With r²SCAN, we obtain for monoclinic CuLa₂GeN (P2₁/m, no. 11) a colour CIELAB (L*) of 65, a colour CIELAB (a*) of 3, a colour CIELAB (b*) of -2 and a colour CIELAB (C*) of 4.
With r²SCAN+rVV10, we obtain for orthorhombic LaSb₂ (Cmce, no. 64) a colour CIELAB (L*) of 69, a colour CIELAB (a*) of 5, a colour CIELAB (b*) of -2 and a colour CIELAB (C*) of 5.
Calculations on rhombohedral NbS₂ (R3̄m, no. 166) with r²SCAN+rVV10 yield a colour CIELAB (L*) of 66, a colour CIELAB (a*) of 9, a colour CIELAB (b*) of 25 and a colour CIELAB (C*) of 26.
With r²SCAN, we obtain for SrScAg2 (P4/mmm) a colour CIELAB (L*) of 74, a colour CIELAB (a*) of -6, a colour CIELAB (b*) of 3 and a colour CIELAB (C*) of 7.
Calculations on tetragonal AgCu₃Pd₄ (P4/mmm, no. 123) with r²SCAN yield a colour CIELAB (L*) of 81, a colour CIELAB (a*) of 0.00, a colour CIELAB (b*) of 4 and a colour CIELAB (C*) of 4.
Calculations on NpTe (Fm-3m) with r²SCAN+rVV10 yield a colour CIELAB (L*) of 65, a colour CIELAB (a*) of 0.00, a colour CIELAB (b*) of 13 and a colour CIELAB (C*) of 13.
With r²SCAN, we obtain for cubic InCa (Pm3̄m, no. 221) a colour CIELAB (L*) of 81, a colour CIELAB (a*) of 10, a colour CIELAB (b*) of 2 and a colour CIELAB (C*) of 11.
With r²SCAN, we obtain for rhombohedral Sn₂Ir₃Mg₂ (R3̄m, no. 166) a colour CIELAB (L*) of 78, a colour CIELAB (a*) of -2, a colour CIELAB (b*) of 8 and a colour CIELAB (C*) of 8.
With r²SCAN, we obtain for orthorhombic Al₉Ir₃Zr₂ (Cmcm, no. 63) a colour CIELAB (L*) of 77, a colour CIELAB (a*) of 2, a colour CIELAB (b*) of 2 and a colour CIELAB (C*) of 3.
Calculations on monoclinic Mo₂Sm₂C₃ (C2/m, no. 12) with r²SCAN yield a colour CIELAB (L*) of 71, a colour CIELAB (a*) of -1, a colour CIELAB (b*) of 1 and a colour CIELAB (C*) of 2.
Calculations on hexagonal Co₆TbGe₆ (P6/mmm, no. 191) with r²SCAN yield a colour CIELAB (L*) of 74, a colour CIELAB (a*) of -1, a colour CIELAB (b*) of 1 and a colour CIELAB (C*) of 1.
Calculations on orthorhombic AgSr₂Sb (Amm2, no. 38) with r²SCAN+rVV10 yield a colour CIELAB (L*) of 66, a colour CIELAB (a*) of 10, a colour CIELAB (b*) of -1 and a colour CIELAB (C*) of 10.
With r²SCAN, we obtain for Nd2Tl (P63/mmc) a colour CIELAB (L*) of 76, a colour CIELAB (a*) of -3, a colour CIELAB (b*) of 5 and a colour CIELAB (C*) of 6.
With r²SCAN, we obtain for tetragonal Ir₂NiMn (I4/mmm, no. 139) a colour CIELAB (L*) of 85, a colour CIELAB (a*) of 3, a colour CIELAB (b*) of 1 and a colour CIELAB (C*) of 3.
With r²SCAN, we obtain for orthorhombic InAu₂Ba₄ (Cmmm, no. 65) a colour CIELAB (L*) of 71, a colour CIELAB (a*) of 5, a colour CIELAB (b*) of 7 and a colour CIELAB (C*) of 9.
Calculations on tetragonal Pt₂HfSr (P4/mmm, no. 123) with r²SCAN yield a colour CIELAB (L*) of 77, a colour CIELAB (a*) of -2, a colour CIELAB (b*) of 13 and a colour CIELAB (C*) of 13.